Computed values

formula, space group, system, observed, theory, computed band gap [eV]
2H-WSe2, P63/mmc, +1% biaxial strain in the (0001) plane, "unstrained WSe2 (2H, P63/mmc): band gap = 1.2 eV (bulk, indirect)", HSE06@PBE, 1.25
delafossite YCuO2, R-3m, -, YCuO2 (phase not stated): optical gap = 3.5 eV, HSE06, 3.94